First-principles data

With PET-OMat-S (machine-learned potential), we obtain for Ta$_{3}$GeAs$_{5}$ [C2] a transverse acoustic velocity v$_{T}$ in polycrystalline form of 2.313 km/s and a Debye characteristic temperature from elastic data of 300.4 K.